Simulation summary

With PBEsol+DMFT, we obtain for TaMoCo3Al3 in Pmm2, no. 25 a largest screened d-shell local moment in the paramagnetic phase of 1.077 μ_B, an instantaneous d-shell moment (maximum over sites) of 1.784 μ_B and a m*/m_band of 2.121. Calculations on YNiAu4 in F-43m, no. 216 with PBEsol+DMFT yield a largest screened d-shell local moment in the paramagnetic phase of 0.662 μ_B and an instantaneous d-shell moment (maximum over sites) of 1.010 μ_B. With PBEsol+DMFT, we obtain for Mn2Al3Ga3 in C222 (+1.2% biaxial strain in the (001) plane) a largest screened d-shell local moment in the paramagnetic phase of 1.882 μ_B and an instantaneous d-shell moment (maximum over sites) of 2.535 μ_B. With PBEsol+DMFT, we obtain for Mn4Zn3GaPb4 in Amm2, no. 38 (remark: not the ground state) a largest screened d-shell local moment in the paramagnetic phase of 3.404 μ_B and an instantaneous d-shell moment (maximum over sites) of 3.566 μ_B. Calculations on Nb3C2 in P4/mbm, no. 127 with PBEsol+DMFT yield a largest screened d-shell local moment in the paramagnetic phase of 0.094 μ_B, an instantaneous d-shell moment (maximum over sites) of 1.681 μ_B and a m*/m_band of 1.072. With PBEsol+DMFT, we obtain for CoS (cobaltous sulfide) in P4_2/mmc, no. 131 a largest screened d-shell local moment in the paramagnetic phase of 0.576 μ_B, an instantaneous d-shell moment (maximum over sites) of 1.490 μ_B and a m*/m_band of 2.163. Calculations on Hf6NiPt in Pm-3 with PBEsol+DMFT yield a largest screened d-shell local moment in the paramagnetic phase of 0.061 μ_B, an instantaneous d-shell moment (maximum over sites) of 1.083 μ_B and a m*/m_band of 1.026. With PBEsol+DMFT, we obtain for Ir2Ni4GaSi in P-4m2, no. 115 a largest screened d-shell local moment in the paramagnetic phase of 0.259 μ_B and an instantaneous d-shell moment (maximum over sites) of 1.038 μ_B. With PBEsol+DMFT, we obtain for LaPd4Ag in F-43m a largest screened d-shell local moment in the paramagnetic phase of 0.046 μ_B, an instantaneous d-shell moment (maximum over sites) of 0.697 μ_B and a m*/m_band of 1.051. Calculations on V2In2C in P6_3/mmc, no. 194 with PBEsol+DMFT yield a largest screened d-shell local moment in the paramagnetic phase of 0.202 μ_B, an instantaneous d-shell moment (maximum over sites) of 1.821 μ_B and a m*/m_band of 1.243. Calculations on RuPt2 in Immm, no. 71 with PBEsol+DMFT yield a largest screened d-shell local moment in the paramagnetic phase of 0.367 μ_B, an instantaneous d-shell moment (maximum over sites) of 1.633 μ_B and a m*/m_band of 1.204. With PBEsol+DMFT, we obtain for N_C (site 1 of 3) in Zr4NbC5 in R-3m, no. 166 (2.86% N) a largest screened d-shell local moment in the paramagnetic phase of 0.098 μ_B and an instantaneous d-shell moment (maximum over sites) of 1.647 μ_B.